[r²SCAN] Ba2Sb (I4/mmm): net spin moment = 0.00 μB per atom
[r²SCAN] Pb2CdRuO6 (C2/m): net spin moment = 0.20 μB per atom
[PBEsol] TcIrPt (No. 63): net spin moment = 0.00 μB per atom
[r²SCAN] β-potassium bismuth disulfide: net spin moment = 0.00 μB per atom
[r²SCAN] RbAuH2 (No. 166): net spin moment = 0.00 μB per atom
[r²SCAN] KLuMn2Te4 (Cm): net spin moment = 0.00 μB per atom
[r²SCAN] La3Cu3Sb4 (No. 220): net spin moment = 0.00 μB per atom
[r²SCAN] RbAc2CuSe4 (No. 63): net spin moment = 0.00 μB per atom